DFT results

When the (110) surface of Sr2SnSe4 (Ama2) is calculated with r2SCAN+rVV10, the surface ionisation energy is 6.23 eV. We ran r2SCAN+rVV10 on a (010) slab of Mg2MnTe3 (Cc) (terminated by MgMnTe2 over Mg2Te2, from the bulk band edges) and found that its surface ionisation energy is 5.95 eV. As measured, SiC (cubic, F-43m) has a surface ionisation energy of 7 eV (photoemission threshold). When a (11-20) slab of 33R-SiC (terminated by SiC over SiC, from the bulk band edges) is calculated with DFT-r2SCAN, the surface ionisation energy is 6.11 eV. When a (010) slab of C14H12CdN8S2 (P-1) (terminated by H over H and C, from the bulk band edges) is calculated with DFT-HSE06, the surface ionisation energy is 6.40 eV. When the (10-10) surface of wurtzite BeO (P63mc) is calculated with DFT-r2SCAN, the surface ionisation energy is 7.35 eV. We ran DFT-r2SCAN on a (110) slab of La2Hf2O7 pyrochlore and found that its surface ionisation energy is 5.55 eV. When a (213) slab of PrPS4 (I41/acd) (terminated by S (out of PS) over 2 S (out of Pr2S2), S (out of 3 S), 2 S (out of 3 S), 2 Pr (out of Pr2S2), P (out of PS) and P3S3, from the bulk band edges) is calculated with DFT-r2SCAN (remark: 4f levels left out), the surface ionisation energy is 6.71 eV. When the (0001) surface of Ce2N2Se (P-3m1) (ending in half a plane of Se over Ce, from the bulk band edges) is calculated with DFT-r2SCAN, the surface ionisation energy is 6.37 eV.